Computed values

C6 Ta5 Zr1 (space group No. 12) by r2SCAN -> shear modulus 222 GPa, Young's modulus 541 GPa, Poisson ratio 0.22, density 13 g/cm³, hydrostatic bulk modulus 321 GPa, universal anisotropy index 0.20
In1 Rh2 Sc3 (space group No. 123) by r2SCAN -> shear modulus 48.3 GPa, Young's modulus 126 GPa, Poisson ratio 0.30, density 6.77 g/cm³, hydrostatic bulk modulus 103 GPa, universal anisotropy index 0.78
Sc1 Ti4 Zn5 (space group No. 123) by r2SCAN -> shear modulus 50.0 GPa, Young's modulus 130 GPa, Poisson ratio 0.30, density 5.86 g/cm³, hydrostatic bulk modulus 108 GPa, universal anisotropy index 5.3
Ca2Ni3B6 (space group Cmmm) by r2SCAN -> shear modulus 126 GPa, Young's modulus 301 GPa, Poisson ratio 0.20, density 4.63 g/cm³, hydrostatic bulk modulus 166 GPa, universal anisotropy index 0.16
Cu1 Se1 Te2 Y4 (space group No. 10) by r²SCAN+rVV10 -> shear modulus 34.3 GPa, Young's modulus 88.1 GPa, Poisson ratio 0.28, density 5.94 g/cm³, hydrostatic bulk modulus 67.3 GPa, universal anisotropy index 1.3
N1 Zr2 (space group No. 136) by r2SCAN -> shear modulus 71 GPa, Young's modulus 190 GPa
Ge2 Pt1 (space group No. 2) by r2SCAN -> shear modulus 46.0 GPa, Young's modulus 121 GPa, Poisson ratio 0.32, density 10.5 g/cm³, hydrostatic bulk modulus 107 GPa, universal anisotropy index 1.4
Cl6 Cs2 Cu1 Mn1 (space group No. 12) by r2SCAN -> shear modulus 8 GPa, Young's modulus 21 GPa